Simulation summary

Compound & Symmetry & Functional & Result \\
\hline
Si3Ni2 & I4/mmm & r²SCAN & unit-cell volume (10 atoms) 119.4 Å³ \\
Ag2ZnSiSeS3 & P1 & r²SCAN & unit cell volume (8 atoms) 172.3 Å³ \\
AgMnF3 & Fddd & r2SCAN+U & volume of the unit cell (80 atoms) 1292 Å³; volume per atom 16.15 Å³ \\
AgTaS3 & Cmcm & r²SCAN & unit cell volume 372.5 Å³; number of atoms in the cell 20 \\
KAlO2 & Fd-3m & r²SCAN & unit-cell volume (32 atoms) 508.2 Å³ \\
Cu2VS4 & P-42m & r2SCAN+D3(BJ) & unit cell volume 141.4 Å³; number of atoms in the cell 7 \\
Al3Mo5 & Imm2 & BEEF-vdW & volume of the conventional unit cell 247.8 Å³; number of atoms in the cell 16; volume per atom 15.49 Å³ \\
Ge3C & P-4m2 & PET-OMat-S (machine-learned potential) & conventional cell volume (Z = 1) 69.70 Å³; volume per atom 17.42 Å³ \\